DFT results

Sc$_2$SrO$_4$ (Cmcm) was studied in r2SCAN meta-GGA, where its cell volume per atom equals 12.6 A^3/atom.
Within r2SCAN meta-GGA, Ag$_2$PO$_4$ (Fddd) is found to have a local magnetic moment on Ag of 0.25 μB and a local magnetic moment on O of 0.10 μB.
Si$_3$Ge$_2$Sn (P3m1) was studied in GGA-PBEsol, where its B$_0$ equals 72 GPa.
ZnLu$_2$C (P6$_3$/mmc) was studied in GGA-PBEsol, where its cell volume per atom equals 18.6 A^3/atom.